Computed values

TaMoSe₂Te₂ (#156)
functional: BEEF-vdW
unit cell volume: 152.3 Å³
number of atoms in the cell: 6

PbDyBi₃Si₃O₁₃ (#147)
functional: r²SCAN
conventional cell volume (42 atoms): 576.2 Å³

V-Pd-Cu-Ag compound V₃Pd₆Cu₂Ag (#65)
functional: r²SCAN
volume of the conventional unit cell: 339.1 Å³
number of formula units Z: 2

monazite-type thorium orthosilicate
functional: r²SCAN
volume of the unit cell (Z = 4): 298.6 Å³

pyrite-type platinum diantimonide (#205)
functional: GGA-PBE
volume of the unit cell: 286.1 Å³
number of atoms in the cell: 12

FeBN₂ (#187)
functional: LDA
volume of the unit cell (4 atoms): 39.91 Å³

Rb-Au-Tl compound RbAuTl₄ (#51)
functional: r²SCAN
unit cell volume (Z = 2): 377.5 Å³
volume per atom: 31.46 Å³

Co₂AlGe (cobalt aluminum germanide) (#225)
functional: PET-OMat-S (machine-learned potential)
volume of the unit cell: 190.3 Å³
number of atoms in the cell: 16

Hf6Zr2C (P-3m1)
functional: r²SCAN
unit cell volume: 185.7 Å³
number of formula units Z: 1
volume per atom: 20.63 Å³

SiO2 (P6222)
functional: CHGNet 0.3.0 (machine-learned potential)
cell volume: 126.5 Å³
number of formula units Z: 3

Sc2Te (I4/mmm)
functional: LDA
unit cell volume (12 atoms): 254.8 Å³

MgSiS₃ (#9)
functional: GGA-PBEsol
unit cell volume (Z = 4): 443.2 Å³

Y2Ni3In5 (Cmc21)
functional: r²SCAN
unit cell volume (Z = 4): 789.6 Å³
volume per atom: 19.74 Å³

BaPbCaWO6 (I-4)
functional: vdW-DF2
cell volume V (20 atoms): 313.8 Å³
volume per atom: 15.69 Å³

BeAg₂SnTe₂Se₂ (#5)
functional: r²SCAN+D3(BJ)
cell volume (Z = 2): 429.1 Å³
volume per atom: 26.82 Å³

TlCu₂BiCl₆ (thallium copper bismuth chloride) (#148)
functional: r²SCAN
cell volume (hexagonal axes, 30 atoms): 887.6 Å³

NiPdMn₂Co₄O₈ (#12)
functional: MACE-MPA-0 (machine-learned potential)
volume of the unit cell: 349.8 Å³
number of atoms in the cell: 32
volume per atom: 10.93 Å³

pyrite-type palladium disulfide
functional: MACE-MPA-0 (machine-learned potential)
conventional cell volume (Z = 4): 208.3 Å³

KNa₂SbS₄ (#121)
functional: PBE+D4
conventional cell volume (16 atoms): 397.1 Å³

Ge₂H₂Cl₄ (#14)
functional: LDA
unit cell volume: 308.7 Å³
number of atoms in the cell: 16

BaP₂N₄ (#216)
functional: r²SCAN
unit-cell volume (Z = 4): 402.9 Å³

kotulskite (PdTe) (P63/mmc)
functional: MACE-MPA-0 (machine-learned potential)
unit-cell volume (4 atoms): 89.61 Å³

Hf-Co-Ga compound Hf₆CoGa₂ (#189)
functional: PET-OMat-S (machine-learned potential)
volume of the unit cell (Z = 1): 173.5 Å³
volume per atom: 19.28 Å³

PbHgSe₂ (lead mercury selenide) (#12)
functional: WC
volume of the conventional unit cell (Z = 4): 410.9 Å³
volume per atom: 25.68 Å³

KMgBO₃ (#198)
functional: r²SCAN
volume of the conventional unit cell (Z = 4): 316.3 Å³

SiICl (P21/m)
functional: r²SCAN+rVV10
unit cell volume (Z = 2): 194.5 Å³

cadmium orthogermanate (Cd₂GeO₄) (#121)
functional: AM05
conventional cell volume (Z = 2): 228.0 Å³
volume per atom: 16.28 Å³

θ-Ga₂Cu (#123)
functional: GGA-PBEsol
unit cell volume (Z = 1): 48.20 Å³
volume per atom: 16.07 Å³

Mg-Zr-Sc compound Mg₆ZrSc₇ (#38)
functional: r²SCAN
unit-cell volume (Z = 2): 662.2 Å³
volume per atom: 23.65 Å³

Ni3AgAl4 (Cmmm)
functional: CHGNet 0.3.0 (machine-learned potential)
unit cell volume: 210.4 Å³
number of atoms in the cell: 16

ordered Bi₂Se₁.₅Te₁.₅ (#160)
functional: r²SCAN+D3(BJ)
unit cell volume (hexagonal axes): 955.4 Å³
number of atoms in the cell: 30

Hg₄Se₂STe (#121)
functional: r²SCAN
cell volume: 481.6 Å³
number of atoms in the cell: 16